First-principles data

crystal & symmetry & method & remark & result \\
\hline
In$_5$PAs$_4$ & Imm2 & PET-OMat-S (machine-learned potential) & - & volume of the conventional unit cell 579.8 Å³; number of atoms in the cell 20; volume per atom 28.99 Å³ \\
TiNiB & P-3m1 & MACE-MPA-0 (machine-learned potential) & - & volume of the conventional unit cell 66.78 Å³; number of atoms in the cell 6; volume per atom 11.13 Å³ \\
Ta$_2$TiWC$_3$ & R3m & r2SCAN & - & volume of the conventional unit cell (hexagonal axes) 246.1 Å³; number of formula units Z 3 \\
rock-salt AgCl & - & vdW-DF-cx & - & volume of the conventional unit cell (Z = 4) 164.6 Å³ \\
WTeSe & C2/m & PBE+D3(BJ) & - & volume of the conventional unit cell (24 atoms) 530.8 Å³ \\
TlCaInCl$_6$ & P-31c & r²SCAN+rVV10 & - & volume of the conventional unit cell 543.4 Å³; number of formula units Z 2 \\
wurtzite LaN & - & r2SCAN & - & volume of the conventional unit cell (4 atoms) 87.68 Å³ \\
KTP-type KCr(PO$_4$)F & - & r²SCAN+U & - & volume of the conventional unit cell 851.8 Å³; number of formula units Z 8 \\
P$_4$N$_6$O & Pnnm & HSE06 & - & volume of the conventional unit cell (Z = 2) 286.6 Å³ \\
Zr$_2$TaVGe$_2$ & Immm & r²SCAN+SOC & - & volume of the conventional unit cell 212.1 Å³; number of formula units Z 2 \\
α-SnS & - & rev-vdW-DF2 & - & volume of the conventional unit cell (Z = 4) 197.2 Å³ \\
YScAsTe & Cm & PBEsol & - & volume of the conventional unit cell 577.0 Å³; number of formula units Z 6 \\
CsHgBiBr$_3$Cl$_3$ & P1 & MACE-MPA-0 (machine-learned potential) & - & volume of the conventional unit cell 381.7 Å³; number of atoms in the cell 9 \\
CsHS & P2$_1$/m & BEEF-vdW & - & volume of the conventional unit cell 200.3 Å³; number of formula units Z 2; volume per atom 33.38 Å³ \\
hexagonal perovskite CsVCl$_3$ & - & HSE06 & - & volume of the conventional unit cell 288.5 Å³; number of atoms in the cell 10 \\
In$_2$CuVS$_4$ & Amm2 & MACE-MPA-0 (machine-learned potential) & doubtful: it relaxed to a cell whose proportions differ from the given one's by over 8% & volume of the conventional unit cell (16 atoms) 368.3 Å³ \\
Hf$_2$ZrGa$_3$ & Cmmm & r2SCAN & - & volume of the conventional unit cell (12 atoms) 219.1 Å³ \\
AuAgSn$_2$ & Imm2 & LDA & - & volume of the conventional unit cell 347.4 Å³; number of atoms in the cell 16 \\
Hf$_2$WMo$_2$C$_5$ & R-3m & PET-OMat-S (machine-learned potential) & - & volume of the conventional unit cell (hexagonal axes) 336.2 Å³; number of formula units Z 3 \\
YNi$_2$Si$_2$ & I4/mmm & r²SCAN+rVV10 & - & volume of the conventional unit cell 146.8 Å³; number of formula units Z 2; volume per atom 14.68 Å³ \\
MnRhGe & Pnma & r²SCAN+rVV10 & - & volume of the conventional unit cell (Z = 4) 176.2 Å³; volume per atom 14.68 Å³ \\
Ag3AlGa2O6 & C2/m & OFR2 & - & volume of the conventional unit cell 261.6 Å³; number of atoms in the cell 24 \\
Ti$_2$PtZn & P4/mmm & PBEsol & - & volume of the conventional unit cell 60.40 Å³; number of formula units Z 1 \\
K2NiF4-type Sr$_2$CrO$_4$ & - & PBEsol & - & volume of the conventional unit cell (14 atoms) 177.1 Å³ \\
Li2CdGeS4 & Pmn21 & r²SCAN+rVV10 & - & volume of the conventional unit cell (16 atoms) 335.8 Å³ \\
Hf$_5$SSe$_8$Te & Cm & r²SCAN+rVV10 & - & volume of the conventional unit cell (30 atoms) 771.1 Å³ \\
CaCuZnGe$_2$ & I-4m2 & PET-OMat-S (machine-learned potential) & - & volume of the conventional unit cell (Z = 2) 185.0 Å³ \\
Ti$_3$Mo$_2$ & R-3m & EAM (force field) & - & volume of the conventional unit cell (hexagonal axes, Z = 3) 252.1 Å³ \\
Sr$_2$ScTiO$_6$ & Fm-3m & HSE06 & - & volume of the conventional unit cell (40 atoms) 510.2 Å³; volume per atom 12.75 Å³ \\
TaFeIrAl & F-43m & LDA & - & volume of the conventional unit cell 219.2 Å³; number of atoms in the cell 16 \\
MnFe$_3$ & P-6m2 & PBEsol & - & volume of the conventional unit cell (4 atoms) 39.66 Å³ \\
orthorhombic gadolinium iron oxide (GdFeO3) & Pnma & B3LYP & - & volume of the conventional unit cell (20 atoms) 236.2 Å³ \\